Calculated properties

According to HSE06 + spin-orbit coupling, electron transport in zinc hexafluorogermanate (ZnGeF<sub>6</sub>) [R-3, #148] has a Seebeck coefficient S at room temperature and doping concentration 1e+18 cm⁻³ of -412 μV K⁻¹, a Seebeck coefficient S at room temperature and doping concentration 1e+19 cm⁻³ of -220 μV K⁻¹ and a Seebeck coefficient S at room temperature and doping concentration 1e+20 cm⁻³ of -72 μV K⁻¹.
According to DFT (r2SCAN), cubic spinel CdV<sub>2</sub>O<sub>4</sub> (311) has a surface energy per unit area of 1.32 J/m^2.